Calculated properties

formula & symmetry & theory & remark & result \\
\hline
monoclinic AlNb$_{4}$ & C2/m & r²SCAN+SOC & - & N(E) within ~0.2 eV of E$_{F}$ 1.007 states/eV per atom \\
tetragonal LaRuGeO & P4/nmm & r²SCAN+rVV10 & metallic, and in good metals electrons carry most of the heat & bulk-to-shear modulus ratio 2.26; v$_{l}$ 4.53 km/s; transverse sound velocity 2.39 km/s; v$_{m}$ 2.67 km/s; Debye temperature 301 K; κ$_{min}$ 0.74 W m⁻¹ K⁻¹ \\